Hf2PdPtGeSi [Pmm2] by PBE => volume of the conventional unit cell (6 atoms) 114.4 Å³
Ac1 Li6 Sb3 [R$\bar{3}$m] by r2SCAN+rVV10 => volume of the conventional unit cell (hexagonal axes, Z = 6) 1295 Å³
Mn1 Pt2 Zr1 [P4/mmm] by PBEsol => volume of the conventional unit cell (Z = 1) 61.89 Å³
Ti7 W5 [Cmmm] by PBEsol => volume of the conventional unit cell (24 atoms) 382.5 Å³, volume per atom 15.94 Å³
Au1 Ni1 [R$\bar{3}$m] by SevenNet-l3i5 (machine-learned potential) => volume of the conventional unit cell (hexagonal axes, Z = 3) 89.38 Å³
Al1 H4 Th2 [I4/mcm] by r2SCAN => volume of the conventional unit cell (Z = 4) 380.0 Å³, volume per atom 13.57 Å³
Cu4 Ga2 K1 [R$\bar{3}$m] by r2SCAN+rVV10 => volume of the conventional unit cell (hexagonal axes, Z = 3) 377.6 Å³
MoPNSe3 [Pmc21] by r2SCAN+rVV10 => volume of the conventional unit cell 268.2 Å³, number of atoms in the cell 12
F5 O1 Rb2 Ta1 [I4mm] by r2SCAN => volume of the conventional unit cell 340.0 Å³, number of atoms in the cell 18
B1 Rh2 Zn1 [P2$_{1}$/m] by PBEsol => volume of the conventional unit cell (8 atoms) 93.32 Å³
Pb2MnSnBr8 [P2/m] by r2SCAN+U+rVV10 => volume of the conventional unit cell 396.5 Å³, number of atoms in the cell 12, volume per atom 33.04 Å³
As1 Be2 Bi1 K2 [P$\bar{6}$m2] by PBE => volume of the conventional unit cell (6 atoms) 160.1 Å³
CsFeZnP2 [P21/c] by r2SCAN+rVV10 => volume of the conventional unit cell 455.8 Å³, number of formula units Z 4
Cl6 Fe1 In1 Mg1 [P312] by MACE-MPA-0 (machine-learned potential) => volume of the conventional unit cell 233.7 Å³, number of atoms in the cell 9, volume per atom 25.96 Å³
As2 Ni1 U1 [P4/nmm] by PBEsol => volume of the conventional unit cell 136.6 Å³, number of atoms in the cell 8, volume per atom 17.07 Å³
SnC5Si2 [I-4] by GFN1-xTB (tight binding) => volume of the conventional unit cell (Z = 2) 160.6 Å³
Hg1 N4 P2 [I$\bar{4}$] by r2SCAN+rVV10 => volume of the conventional unit cell (Z = 2) 165.3 Å³
hexagonal perovskite BaNiO3 by LDA+U => volume of the conventional unit cell (10 atoms) 125.8 Å³
Ba2 Hg1 O4 Zn1 [P2/m] by PBEsol => volume of the conventional unit cell 180.7 Å³, number of formula units Z 1
LaNi2TaO6 [R3] by HSE06 => volume of the conventional unit cell (hexagonal axes, 30 atoms) 355.5 Å³
Rb2ZnAlAs2Br [P3m1] by r2SCAN => volume of the conventional unit cell 201.2 Å³, number of formula units Z 1, volume per atom 28.75 Å³
Na3LiNb4O12 [R3] by PBE => volume of the conventional unit cell (hexagonal axes, 60 atoms) 769.2 Å³, volume per atom 12.82 Å³
Ca1 La6 Zn2 [C2/m] by r2SCAN => volume of the conventional unit cell 589.1 Å³, number of formula units Z 2
N2 Sc1 Y1 [P4/mmm] by PBEsol => volume of the conventional unit cell (Z = 1) 51.52 Å³